Calculated properties

With r2SCAN+rVV10 with HSE06 band edges, we obtain for a bromine substitutional on selenium in orthorhombic SrAl$_2$Se$_4$ [Cccm] (8l Wyckoff site, x = 0.24, y = 0.92, z = 0) (remark: further charges may be stable) a (+/−) charge transition level above the VBM of 3.00 eV and a (+/−) charge transition level below the CBM of 1.09 eV. With r2SCAN+rVV10, we obtain for monoclinic MnPt$_2$Te$_6$ [C2/m] a logarithmic volume derivative of the magnetic moment of 0.37 and a bulk modulus under hydrostatic loading of 33.3 GPa. With HSE06, we obtain for monoclinic Li$_3$Ba$_2$TaN$_4$ [C2/c] a calculated VBM–CBM gap of 3.4 eV. Calculations on trigonal BaSrAg$_2$P$_2$ [P$\bar{3}$m1] (-2.4% biaxial strain parallel to (0001)) with PET-MAD-S 1.6 (machine-learned potential) yield a wavenumber of the lowest-lying optical phonon at the Brillouin zone centre (negative if imaginary) of 78.39 cm^-1. Calculations on monoclinic Rb$_2$AcLaS$_4$ [P2/m] with r2SCAN+D4 yield a calculated largest energy gap near the Fermi level of 3.069 eV and a calculated gap between the highest occupied and lowest unoccupied levels of 3.069 eV. Calculations on monoclinic Ba$_3$O$_2$Br$_2$ [C2/m] with r2SCAN+rVV10 yield an effective hole mass parallel to b of 1.8 m0 and a m$_h$* (∥ a) of 43 m0. Calculations on Cs3PbCd2Br9 [P-3m1] with r2SCAN+rVV10 yield a Cd 4d-band center vs. VBM (occupied states) of -7.82 eV, a Br 4p orbital occupancy per atom of 5.6 and a Br 4p-band center vs. VBM (occupied states) of -1.78 eV. Calculations on orthorhombic Ba$_6$Au$_2$As [Pnnm] with r2SCAN yield a mean atoms-in-molecules (AIM) basin volume for Ba of 47.2 Å³, a mean atoms-in-molecules (AIM) basin volume for Au of 58.2 Å³ and a mean atoms-in-molecules (AIM) basin volume for As of 50.0 Å³.